Simulation summary

- X2-Y2SiO5: r2SCAN meta-GGA second-order elastic constant C46 13.2 GPa
- Ag3HS2 in R-3m, No. 166: r2SCAN shifted to the HSE06 gap RI (long-wavelength limit) 2.48, ε_inf 6.16, refractive index at a wavelength of 589 nm 2.67, birefringence in the long-wavelength limit 0.254, birefringence at 589 nm 0.359, photon energy at which the direct absorption coefficient reaches 1 μm⁻¹ 3.15 eV
- Pt2SnS6 in C2/m, No. 12, antisite Sn on the S sublattice, Wyck. 4i, x/a = 0.32, y/b = 0, z/c = 0.42: HSE06 hybrid DFT ε(2+/+) − E_v 0.31 eV, E_c − ε(2+/+) 1.61 eV, ε(+/0) − E_v 0.65 eV, E_c − ε(+/0) 1.28 eV, ε(0/-) − E_v 1.16 eV, E_c − ε(0/-) 0.77 eV
- Ba4InNbO8 in Cmmm, No. 65, electron transport: r2SCAN+SOC maximum power factor divided by relaxation time at room temperature 6.7 ×10¹⁰ W/(m K² s), maximum power factor divided by relaxation time at 600 K 17 ×10¹⁰ W/(m K² s), maximum power factor divided by relaxation time at 900 K 23 ×10¹⁰ W/(m K² s)
- C6H10Cu4I4N8S2 in P-1, No. 2: HSE06 hybrid DFT theoretical monolayer bandgap E_g 2.90 eV
- LiHf2S4 in Fd-3m, No. 227: r2SCAN+rVV10 ΔE_f -1.77 eV per atom
- Pm-3m AuZn(100) on Fm-3m MgO(100): r2SCAN+rVV10 minimum interfacial distance 2.13 Å, interface dipole Δ 1.73 eV
- CoTeO4 in I41md, No. 109: r2SCAN+U (remark: not an altermagnet) current spin polarization along the optimal direction 0.00 %, maximum altermagnetic spin splitting 0.00 eV, mean altermagnetic spin-splitting energy ⟨ΔE⟩ 0.000 eV
- Tl4S3 in P21/c, (100) surface, ending in S over 2 Tl: r2SCAN+rVV10 outward displacement of the outermost S atoms relative to the slab centre -0.06 Å
- Ca2InNbO6 in P21/c: RPBE ΔE_f -2.44 eV per atom
- AlP(100) (F-43m)/CuCl(100) (F-43m) heterointerface, coincidence cell 2: r2SCAN+rVV10 (remark: this method missed its lab check) valence band offset (AlP relative to CuCl) -1.10 eV, conduction band offset (AlP relative to CuCl) -0.12 eV
- ScIrO4 in P21/c, No. 14: r2SCAN meta-GGA EFG tensor eigenvalue V_zz for Sc -3.88 ×10²¹ V/m², quadrupole asymmetry parameter for scandium 0.47, absolute value of the nuclear quadrupole coupling constant of scandium 20.7 MHz, highest Sc NQR frequency 4.32 MHz
- CsYbInTe3 in Cmcm, No. 63: r2SCAN+rVV10 Cs 5p orbital occupancy per atom 6.0, E_F-referenced center of mass of the occupied Cs 5p partial DOS -9.91 eV, Yb 5d orbital occupancy per atom 1.6, Yb 4f orbital occupancy per atom 13.8, E_F-referenced center of mass of the occupied Yb 4f partial DOS -0.30 eV, In 5s orbital occupancy per atom 1.1
- RbNiO2 in C2/m, No. 12: r2SCAN+U (remark: the magnetic order is undecided) maximum atomic magnetic moment μ_max 0.82 Bohr magnetons, saturation magnetization 0.15 T, energy advantage of parallel spin alignment over the best alternative arrangement 0.0 meV per magnetic atom
- WMo3Te2S6 in P-6m2, No. 187: r2SCAN+rVV10 average Bader volume of W 13.2 Å3, average Bader volume of Mo 13.5 Å3, average Bader volume of Te 26.4 Å3, average Bader volume of S 21.7 Å3
- BaMoO4 in Cmcm, No. 63: DFT-LDA minimum optical phonon frequency ω_min at the Γ point (imaginary modes negative) 17.34 cm⁻¹